Ba2CoCuN in P4/mmm was studied in r²SCAN, where its mean-field ordering temperature equals 1100 K, its Curie-Weiss temperature θCW equals -907 K, its bandwidth of spin-wave excitations equals 601 meV and its fastest spin-wave speed equals 310 km/s.